Simulation summary

Within r²SCAN+U+rVV10, CdI2-type TiCl2 is found to have a V_zz at the Ti nucleus of 4.86 ×10²¹ V/m², an EFG asymmetry parameter η at the Ti site of 0.37, a modulus of the titanium nuclear quadrupole coupling e²Qq/h of 29.0 MHz, a highest Ti NQR frequency of 6.13 MHz, a V_zz at the Cl nucleus of -0.90 ×10²¹ V/m² and an EFG asymmetry parameter η at the Cl site of 0.62.